First-principles data

| Formula | Symmetry | Case | Theory | Remark | Formation energy for EF in the middle of the band gap [eV] |
|---|---|---|---|---|---|
| triclinic Sr₅Mo₂N₇ | P1̄ | substitutional Si impurity at the N site, site 2i at 0.03 0.55 0.82, in the growth that favours it most | r2SCAN with HSE06 band edges | - | 2.70 |
| stannite Cu2ZnGeS4 | I-42m | Mg on Cu's site, in the growth that favours it most | r2SCAN with HSE06 band edges | further charges may be stable | 0.88 |
| tetragonal silicon(IV) sulfide | I4̄2d | substitutional Ti impurity at the Si site, in the growth that favours it most | r2SCAN with HSE06 band edges | - | 1.01 |
| defect chalcopyrite zinc gallium telluride | - | Zn-on-Ga antisite, site 2c at 0 0.5 0.25, in the growth that favours it most | r2SCAN+rVV10 with HSE06 band edges | - | 0.02 |
| Mg2BrCl3 | R-3m | Br on Cl's site, in the growth that favours it most | r2SCAN+rVV10 with HSE06 band edges | - | 0.00 |
| monoclinic Ba₂Bi₂O₅ | P2₁/c | vacant Bi site, in the growth that favours it most | r2SCAN with HSE06 band edges | - | 2.04 |
| pseudowollastonite (CaSiO3) | C2/c | N on O's site, site 8f at 0.11 0.33 0.12, in the growth that favours it most | r2SCAN with HSE06 band edges | further charges may be stable | 1.42 |
| Zn3BeTe4 | I-42m | Be on Zn's site, site 4d at 0 0.5 0.25, in the growth that favours it most | r2SCAN+rVV10 with HSE06 band edges | - | 0.04 |
| zinc-blende GaSb | F-43m | Sn on Ga's site, in the growth that favours it most | r2SCAN+rVV10 with HSE06 band edges | further charges may be stable | 0.46 |
| tetragonal ordered CdGe₀.₅Si₀.₅P₂ | I4̄ | substitutional C impurity at the P site, in the growth that favours it most | r2SCAN with HSE06 band edges | - | 2.01 |
| monoclinic SrCa₄P₈ | C2/m | vacant P site, site 4i at 0.45 0 0.34, in the growth that favours it most | r2SCAN with HSE06 band edges | - | 1.33 |
| monoclinic hafnium(IV) oxide | - | interstitial C, in the growth that favours it most | r2SCAN with HSE06 band edges | further charges may be stable | 4.90 |
| orthorhombic TbErAg₂Se₄ | Cmm2 | vacant Er site, in the growth that favours it most | r2SCAN with HSE06 band edges | further charges may be stable | 0.16 |
| rhombohedral AgNO₃ (lunar caustic) | R3c | substitutional Li impurity at the Ag site, in equilibrium with the phases into which the crystal would decompose | r2SCAN with HSE06 band edges | - | 0.19 |
| orthorhombic TlCuThSe₃ | Cmcm | interstitial H, in the growth that favours it most | r2SCAN+rVV10 with HSE06 band edges | - | 1.59 |
| SrCaSn | Pnma | Li on Sr's site, in the growth that favours it most | r2SCAN with HSE06 band edges | - | 0.74 |